Computed values

* Fe3Ga2 (space group R-3m): vdW-DF-cx net moment 6.17 μB/formula unit
* LuAsTe (space group P4/nmm): DFT (r2SCAN) net moment 0.00 μB/formula unit
* K4Cu3MnF12 (space group P42/mmc): DFT (r2SCAN) (remark: the magnetic order is undecided) net moment 3.0 μB/formula unit
* Dy4PdGa12 (space group Im-3m): DFT (r2SCAN) (remark: 4f moments left out) net moment 0.00 μB/formula unit
* MnU2N3 (space group Immm): DFT (r2SCAN) net moment 1.6 μB/formula unit
* CrRuO3 (space group R3c): PBEsol+U (remark: not the ground state) net moment 0.00 μB/formula unit
* Sc3Hf3MnTe2 (space group P-62m): HSEsol net moment 2.57 μB/formula unit
* Fe3Co4Sn2 (space group P-3m1): EV93 (remark: another spin order may be lower) net moment 13.61 μB/formula unit
* Ni4RhTe4 (space group Fm-3m): DFT-PBEsol net moment 0.00 μB/formula unit
* LaEuAlO4 (space group I4mm): DFT (r2SCAN) net moment 0.00 μB/formula unit
* LiMnF4 (space group C2/m): DFT (r2SCAN) net moment 4.00 μB/formula unit
* LaMnGe (space group P4/nmm): DFT-PBEsol (remark: other calculations of this phase find no net moment) net moment 1.84 μB/formula unit
* Ba3Sc2WO9 (space group P-3m1): DFT (r2SCAN) net moment 0.00 μB/formula unit
* GdInN2 (space group R-3m): DFT (r2SCAN) (remark: another spin order may be lower) net moment 7.0 μB/formula unit
* K3Y2Sc4Ni4Bi5Se2 (space group R3m): r²SCAN+rVV10 net moment 0.00 μB/formula unit
* MnFeSb (space group P-62m): DFT-PBEsol (remark: another spin order may be lower) net moment 4.50 μB/formula unit
* KHgSnF7 (space group P-31c): DFT (r2SCAN) net moment 0.00 μB/formula unit
* V3BeN (space group Cmcm): DFT (r2SCAN) net moment 0.00 μB/formula unit
* Li2MgMn3O8 (space group R-3m): r²SCAN+U (remark: the magnetic order is undecided) net moment 0.00 μB/formula unit
* BaB2O3F2 (space group Pnc2): DFT (r2SCAN) net moment 0.00 μB/formula unit
* MgSn2Sb2 (space group Cmc2_1): r²SCAN+rVV10 net moment 0.00 μB/formula unit
* CsNbSe3 (space group P6_3mc): HSEsol net moment 0.00 μB/formula unit
* Li3P2 (space group Immm): DFT-PBEsol net moment 0.00 μB/formula unit
* Fe3Al2Si4 (space group Cmcm): r²SCAN+D3 net moment 0.00 μB/formula unit